Computed values

compound & symmetry & functional & result \\
\hline
GaAl$_3$N$_4$ & R3m, #160 & r2SCAN & unit cell volume (hexagonal axes) 256.0 Å³; number of formula units Z 3 \\
In4NSb3 & P3m1 & HSE06 & unit cell volume 238.8 Å³; number of formula units Z 1; volume per atom 29.85 Å³ \\
Mn$_2$NiSi & I4/mmm, #139 & PBEsol & unit cell volume (Z = 4) 174.1 Å³ \\
RuP4 & C2/m & r2SCAN & unit cell volume (Z = 2) 160.0 Å³; volume per atom 16.00 Å³ \\
Li$_3$SbTe$_4$ & I-42m, #121 & r2SCAN & unit cell volume (Z = 2) 518.9 Å³; volume per atom 32.43 Å³ \\
Rb$_5$Ba$_3$WSb$_3$O$_{16}$ & P1, #1 & r2SCAN & unit cell volume 553.0 Å³; number of formula units Z 1 \\
HfTi$_3$C$_2$Se$_2$ & P3m1, #156 & r2SCAN & unit cell volume 112.5 Å³; number of atoms in the cell 8 \\
Pb$_2$Ni$_2$OF$_6$ & Fd-3m, #227 & PBE+U & unit cell volume 1292 Å³; number of atoms in the cell 88 \\
SrPd$_2$P$_3$ & P2$_1$/c, #14 & r2SCAN & unit cell volume 520.8 Å³; number of formula units Z 4 \\
K2FeN2 & Ibam & r2SCAN & unit cell volume 339.0 Å³; number of atoms in the cell 20 \\
In$_6$TeSe$_2$S$_3$ & P3m1, #156 & LDA & unit cell volume (12 atoms) 324.9 Å³ \\
Ba$_2$ZrTiO$_6$ & Fm-3m, #225 & rigid-ion Morse (force field) & unit cell volume 548.4 Å³; number of atoms in the cell 40 \\
Sr$_2$CaSe$_3$ & P-3m1, #164 & r2SCAN & unit cell volume 175.9 Å³; number of atoms in the cell 6; volume per atom 29.32 Å³ \\
PbBiO2F & P21/m & r2SCANh & unit cell volume (10 atoms) 180.7 Å³ \\
GdNiGa$_2$ & Cmmm, #65 & r2SCAN & unit cell volume (Z = 4) 289.8 Å³ \\
LiAlSe2 & R3m & PBE & unit cell volume (hexagonal axes) 285.1 Å³; number of atoms in the cell 12 \\